Calculated properties

* B₀.₈Si₀.₂O₁.₆/1L MoS₂ heterojunction: r2SCAN (remark: a learned potential made the glass; this method failed its lab check) insulator mass density ρ 1.681 g/cm3, optical permittivity of the dielectric 1.969
* tetragonal Cs₂KPo₄Ta in #121: r²SCAN+rVV10 magnitude of e²qQ/h at the K site 3.04 MHz, highest K NQR frequency 1.52 MHz, main component Vzz of the EFG tensor at Ta 0.121 ×10²¹ V/m², Ta quadrupolar asymmetry parameter ηQ 0.00, magnitude of e²qQ/h at the Ta site 9.27 MHz, highest Ta NQR frequency 1.99 MHz
* rhombohedral Cu₃NbSTe₃ in #160: r²SCAN+rVV10 and r²SCAN frequency of the most intense IR-active phonon 407 cm⁻¹, integrated molar absorption coefficient of the strongest IR band 154 km/mol, total infrared absorption intensity 254 km/mol, maximum polar LO phonon wavenumber 413 cm⁻¹
* hexagonal Al₃Gd₃Ge₂Rh in #189: r2SCAN orbital-resolved DOS at EF for Gd 5d (eV⁻¹ per Gd atom) 0.49, orbital-resolved DOS at EF for Gd 4f (eV⁻¹ per Gd atom) 0.017, orbital-resolved DOS at EF for Rh 4d (eV⁻¹ per Rh atom) 0.28, orbital-resolved DOS at EF for Al 3p (eV⁻¹ per Al atom) 0.15, orbital-resolved DOS at EF for Ge 4s (eV⁻¹ per Ge atom) 0.012, orbital-resolved DOS at EF for Ge 4p (eV⁻¹ per Ge atom) 0.079
* orthorhombic ordered MnAl₂.₅Ga₀.₅ in #65: SevenNet-0 (machine-learned potential) frequency of the highest optical mode at Γ in the computed cell 369.7 cm⁻¹, mixing energy relative to MnAl₃ and MnGa₃ in the I4/mmm structure -2.605 meV/atom
* film of orthorhombic NiGe(101) on SiC(110) [F4̄3m]: r²SCAN+rVV10 (remark: this method failed a lab check: work of separation) work of interfacial separation 2.71 J/m2
* Sr3Rh2Au2Ge4 in Immm: r2SCAN spectral width of the indefinite-permittivity range 0.00 eV, mean imaginary dielectric constant ε₂ due to interband transitions at wavelengths of 800 to 2500 nm 27
* YNi6Si4 in P-6m2: r2SCAN modulus of rigidity 80.8 GPa, Young's modulus (Y) 212 GPa, transverse contraction ratio 0.31, ρ_calc 6.72 g/cm3, modulus of hydrostatic compression 186 GPa, universal anisotropy index A^U 0.08